DFT results

compound, space group, case, theory, energy of formation [eV per atom], experimental value
orthorhombic HfGa12In8La11O48, F222, without spin polarization, r2SCANh, -2.70, -
monoclinic C8H12BrN3O3S, P21, -, r2SCAN+rVV10, -0.33, -
Ag2Ti(BF4)F7, P-4, -, r2SCAN+rVV10, -2.55, -
tetragonal Rh3ScLa2As4, P-4m2, -, DFT (r2SCAN), -1.16, -
rhombohedral Ni, R-3m, -, DFT (r2SCAN), 0.02, -
AlB2-type ScB2, -, -, "PET-MAD (a learned potential that was trained on r2SCAN), at its own relaxed structure and not DFT's", -0.93, "formation enthalpy -307 kJ/mol (AlB2 type, solution calorimetry)"
trigonal Ni2YBaP2, P-3m1, -, DFT (r2SCAN), -1.11, -
tetragonal Mg4Na2Cs2AsP3, I4mm, -, DFT (r2SCAN), -0.76, -